Calculated properties

Pt$_{3}$Ni$_{4}$Cu (I4/mmm, #139) (external pressure of 15 GPa) was studied in PBEsol+DMFT, where its electronic heat capacity coefficient γ equals 46.192 mJ/(mol K²).
Cr2Al3 (P4132) was studied in PBEsol+DMFT, where its electronic heat capacity coefficient γ equals 12.160 mJ/(mol K²).
Within DFT (r2SCAN), AgSn (P6$_{3}$/mmc, #194) is found to have an energy above hull of 99 meV/atom, a cohesive energy of 2.97 eV/atom, a states at Fermi level of 0.36 per eV per atom, an unenhanced Sommerfeld coefficient of 1.68 mJ/(mol K²), a density of 8.14 g/cm³ and a formation energy with spin-orbit coupling of 0.101 eV/atom.
CuBi with 2 of 12 Cu atoms replaced by Zn and 2 of 12 Bi atoms by Sb was studied in DFT (r2SCAN), where its volume change on forming from the elements equals -5.62 %, its heat of formation equals 0.0687 eV/atom and its energy above competing phases equals 0.087 eV/atom.